Computed values

Calculations on the (21-31) surface of GdNi5 (P6/mmm) with DFT (r2SCAN) yield a surface energy σ of 2.11 J m-2.
Calculations on a (10-12)-oriented surface of N2 Sn1 Y3 (P63/mmc) with r²SCAN+rVV10 yield a surface energy σ of 1.48 J m-2.
Calculations on the (001) surface of BaMoO4 (P21/m) (7.5 Å film) with DFT (r2SCAN) yield a surface energy σ of 0.31 J m-2.
Calculations on a (100)-oriented surface of Cu1 Ga4 Ni1 Sc2 (Amm2) (terminated by half a layer of ScCu, with Ga beneath) with DFT (r2SCAN) yield a surface energy σ of 1.79 J m-2.
With r²SCAN+rVV10, we obtain for the (031) surface of NbBr2Cl2 (Immm) a surface energy σ of 0.14 J m-2.
Calculations on the (210) surface of LiMg6GaO8 (Fm-3m) with DFT (r2SCAN) yield a surface energy σ of 1.72 J m-2.
Calculations on the (013) surface of TaNbV2Ni2 (Amm2) (no spin) with DFT (r2SCAN) yield a surface energy σ of 2.77 J m-2.
With r²SCAN+rVV10, we obtain for a (111)-oriented surface of C6 Ni2 O9 P2 (P-43m) (treated as non-magnetic) a surface energy σ of 0.09 J m-2.
With DFT (r2SCAN), we obtain for a (0001)-oriented surface of Hf5 N1 Si3 (P63/mcm) (terminated by half a layer of Hf2N, with Hf3Si3 beneath) a surface energy σ of 2.21 J m-2.
With hybrid DFT (HSE06), we obtain for a (001)-oriented surface of Mo1 Ru6 (C2/m) (11.9 Å thick film) (remark: doubtful: it includes the strain energy of another functional's geometry) a surface energy σ of 3.01 J m-2.
With DFT (r2SCAN), we obtain for a (001)-oriented surface of Ir1 Mn2 (Cmcm) (Ir1 Mn2-terminated, with Ir1 Mn2 beneath) a surface energy σ of 2.21 J m-2.
With r²SCAN+rVV10, we obtain for the (110) surface of Tl6SnBr8 (Fm-3m) a surface energy σ of 0.22 J m-2.
With DFT-PBEsol, we obtain for a (110)-oriented surface of Mo1 V1 (Pm-3m) a surface energy σ of 3.00 J m-2.
With r²SCAN+rVV10, we obtain for a (0001)-oriented surface of Ga1 Ge1 Sb1 (P-3m1) (Ga-terminated, with Sb beneath) a surface energy σ of 1.02 J m-2.
Calculations on a (111)-oriented surface of Br4 Li1 Te1 (Cccm) with r²SCAN+rVV10 yield a surface energy σ of 0.18 J m-2.
With r²SCAN+rVV10, we obtain for a (0001)-oriented surface of Rb3 S12 Sc8 (P-3m1) a surface energy σ of 0.48 J m-2.